Within DFT-r2SCAN, wurtzite gallium(III) nitride is found to have a cell volume (4 atoms) of 45.48 Å³.

cubic Lu10Mn12CuC18 (I-43m, #217) was studied in DFT-r2SCAN, where its cell volume V equals 988.9 Å³ and its number of atoms in the cell equals 82.

Within DFT-HSE06, orthorhombic BeGeP2 (Fdd2, #43) is found to have a volume of the conventional unit cell (32 atoms) of 554.3 Å³.

Al2CoNi (P4/mmm) was studied in SevenNet-l3i5 (machine-learned potential), where its unit cell volume (Z = 1) equals 47.64 Å³.

tetragonal ScV4Ru5 (P4/mmm, #123) was studied in DFT-r2SCAN, where its volume of the conventional unit cell equals 139.5 Å³, its number of formula units Z equals 1 and its volume per atom equals 13.95 Å³.

tetragonal Hf2GaSb3 (P-4m2, #115) was studied in TPSS, where its cell volume V (Z = 1) equals 131.9 Å³.

Within DFT-HSE06, Ba2IrGa (R3m) is found to have a cell volume (hexagonal axes) of 453.0 Å³ and a number of formula units Z of 3.

tetragonal VZr2CN2 (I4mm, #107) was studied in MACE-MPA-0 (machine-learned potential), where its cell volume (12 atoms) equals 139.6 Å³.